First-principles data

We ran r²SCAN+rVV10 on NaCl$_{5}$ (Cm) and found that its unit cell volume is 317.9 Å³ and its number of atoms in the cell is 12.
When InAlBi2 (P-4m2) is calculated with PET-MAD-S 1.6 (machine-learned potential), the unit cell volume (4 atoms) is 140.7 Å³ and the volume per atom is 35.18 Å³.
When Na$_{2}$CoF$_{6}$ (Fm$\bar{3}$m) is calculated with DFT-PBEsol (remark: doubtful), the unit cell volume is 428.7 Å³ and the number of formula units Z is 4.
When CsGaC2O6 (P-1) is calculated with DFT-r2SCAN, the unit cell volume is 136.9 Å³, the number of atoms in the cell is 10 and the volume per atom is 13.69 Å³.